Computed values

Compound	Space group	System	Method	Remark	Result
O$_{3}$Pb$_{2}$	P2$_{1}$/c, monoclinic	-	DFT-PBEsol	-	calculated band gap 1.10 eV
AcBrClF	R3m, rhombohedral	-	r2SCAN+rVV10	-	one-dimensional rms displacement of Ac atoms at 298 K 0.122 angstrom; one-dimensional rms displacement of Br atoms at 298 K 0.144 angstrom; one-dimensional rms displacement of Cl atoms at 298 K 0.141 angstrom; one-dimensional rms displacement of F atoms at 298 K 0.143 angstrom
stannite-type CdCu$_{2}$SnTe$_{4}$	-	substitutional Sb impurity at the Sn site (SbSn)	r2SCAN+rVV10 with HSE06 band edges	-	zero-phonon line (ZPL) for hole capture at q = 0 0.36 eV; Franck–Condon shift for hole capture at charge 0 0.07 eV; emission peak energy for radiative hole capture in charge state 0 0.29 eV; emission bandwidth at 300 K for hole capture by a center of charge 0 0.14 eV
GaPt$_{8}$	I4/mmm, tetragonal	-	DFT (r2SCAN)	-	d$_{NN}$(Pt–Pt) 2.72 angstrom; shortest Pt–Ga bond length 2.75 angstrom
Hf$_{2}$MgN	R-3m, rhombohedral	R-3m starting geometry	MACE-MPA-0 (machine-learned potential)	-	enthalpy of formation -0.87 eV/atom
LaLiTe$_{2}$	P-3m1, trigonal	-	AM05	-	calculated minimum direct band gap 1.362 eV
Ba$_{2}$MnO$_{4}$	I4/mmm, tetragonal	-	PET-OMat-S (machine-learned potential)	not the ground state	V/N 15.5 Å^3/atom
BaCa$_{8}$Sr$_{3}$	Cm, monoclinic	-	DFT (r2SCAN)	-	n(Ba 5p) per atom summed over filled states 6.0; centroid of the occupied Ba 5p PDOS (E$_{F}$ = 0) -14.46 eV
Li2AgF3	Immm	-	r2SCAN+SOC	-	enthalpy of formation -2.40 eV/atom
LiN$_{3}$	R-3m, rhombohedral	-	hybrid DFT (HSE06)	-	V/N 11.2 Å^3/atom
Ga$_{2}$TaZn	P4/mmm, tetragonal	-	BEEF-vdW	-	lowest optical-branch frequency at the BZ center (negative for an imaginary mode) 112.8 cm^-1
Nb6Cu3Ag	Amm2	-2.25% biaxial strain in the (010) plane, other dimensions held	PET-OMat-S (machine-learned potential)	-	lowest optical-branch frequency at the BZ center (negative for an imaginary mode) 42.85 cm^-1